DFT results

According to r2SCAN meta-GGA, chalcopyrite ZnSiAs<sub>2</sub> has an electron density-of-states effective mass of 0.65 m_0, a N<sub>C</sub> (300 K) of 1.3e+19 per cm³, a splitting between the lowest and second-lowest conduction bands of 0.14 eV, an effective mass of holes of 0.35 m_0, a m<sub>h</sub>* (DOS) of 0.40 m_0 and an effective density of states in the valence band at 300 K of 6.4e+18 per cm³.
At the r2SCAN meta-GGA level, AuV<sub>2</sub>C (R-3m, #166) shows an ε″ (interband, 3 eV) of 12 and an ε″ (interband, 5 eV) of 13.
At the r2SCAN meta-GGA level, Al<sub>2</sub>InN<sub>2</sub>P (P3m1, #156) shows a density of states within about 0.2 eV of the Fermi energy of 0.057 states/eV per atom.
According to r2SCAN meta-GGA, AgMg<sub>4</sub> (R-3m, #166) has a perceptual lightness L* of 96, a CIE a* of 1, a b* coordinate in CIELAB colour space of 1 and a chroma C* of 1.
According to r²SCAN with the coupling to phonons, Al<sub>3</sub>NbB<sub>8</sub> (P6/mmm, #191) has a linear specific heat coefficient at the r2SCAN level of 8.40 mJ/(mol K²).
According to r²SCAN+U, VSb(PO4)2 (P21/m) has a largest sphere-integrated spin magnetic moment of 1.55 Bohr magnetons.
According to r²SCAN+rVV10 shifted to the HSE06 gap, C19H16F4O (P-1) has a calculated excess of the optical onset over the energy gap of 0.10 eV, an absorption threshold for vertical transitions at α = 10 μm⁻¹ of 3.57 eV, a 589 nm absorption coefficient due to k-conserving transitions of 0.00 per μm and a theoretical maximum power conversion efficiency of a 0.5 μm thick solar cell from direct absorption of 1.0 %.
According to HSE06 hybrid DFT, AlNa<sub>2</sub>H<sub>5</sub> (P4/mmm, #123) has a calculated E<sub>gap</sub> of 2.94 eV.
At the r2SCAN meta-GGA level, BiSn<sub>5</sub>In<sub>7</sub> (Cm, #8) shows a bulk resistivity times mean free path along the axis where the product is largest of 26.0 ×10⁻¹⁶ Ω m².
At the r²SCAN+rVV10 level, Ar(100) covered by NdSF(001) shows an ideal work of separation of 0.135 J/m^2, a minimum interfacial distance of 3.50 angstrom and a potential step due to the interface dipole of 0.662 eV.
According to r²SCAN with HSE06 band edges, a tantalum-on-indium antisite in double perovskite TaInSr<sub>2</sub>O<sub>6</sub> (remark: further charges may be stable) has a zero-phonon energy for hole capture at a centre of charge +1 of 4.79 eV, a lattice relaxation energy for hole capture by the +1 charge state of 0.82 eV, a ⟨ħω⟩ (h⁺ capture, initial q = +1) of 84 meV, a lower bound on the HR factor for hole capture at charge +1 of 9.8, a crossing-point barrier for nonradiative multiphonon hole capture by the center in charge state +1 of 4.80 eV and a vertical emission energy for radiative hole capture by the +1 state of 3.97 eV.
According to r²SCAN+rVV10, Y<sub>4</sub>AsTe<sub>3</sub> (Cmmm, #65) has a 11 component of the elastic stiffness tensor in Voigt notation of 117 GPa, a 12 component of the elastic stiffness tensor in Voigt notation of 22.0 GPa, a 13 component of the elastic stiffness tensor in Voigt notation of 69.4 GPa, a 22 component of the elastic stiffness tensor in Voigt notation of 159 GPa, a 23 component of the elastic stiffness tensor in Voigt notation of 21.2 GPa and a 33 component of the elastic stiffness tensor in Voigt notation of 120 GPa.
At the r2SCAN meta-GGA level, Zr<sub>2</sub>EuBaO<sub>6</sub> (P4/mmm, #123) shows an energy above hull (E<sub>hull</sub>) of 40 meV/atom, an E<sub>coh</sub> of 6.81 eV atom⁻¹ and a density of 6.49 g cm⁻³.
At the r²SCAN+rVV10 level, Bi<sub>2</sub>MoO<sub>6</sub>(110) covered by AuSn(10-10) (remark: this method failed a lab check: work of separation) shows an ideal work of separation of 0.58 J/m^2.
According to r2SCAN meta-GGA, the In 3d level in In<sub>9</sub>Cu<sub>4</sub>Mg<sub>11</sub> (Cmmm, #65) (reference: indium, in space group 139) has an electron binding energy with the Fermi level taken as zero of 443.79 eV, a core-level binding energy shift of -0.11 eV, an initial-state contribution to the core-level shift of -0.02 eV and a screening correction to the initial-state core-level shift of -0.08 eV.
At the r2SCAN meta-GGA level, BeNa<sub>2</sub>F<sub>4</sub> (P2<sub>1</sub>/c, #14) (at T = 300 K) shows a phonon thermal conductivity in the a direction inside one 100 nm grain of 1.4 W/m-K, an intragranular κ<sub>lat</sub> along the b axis (grain size 100 nm) of 1.1 W/m-K and an intragranular κ<sub>lat</sub> along the c axis (grain size 100 nm) of 1.3 W/m-K.